compound; method; Fröhlich binding energy for holes [meV]; Fröhlich binding energy for electrons [meV]
zincblende BeSe; DFT-r2SCAN; 36; 28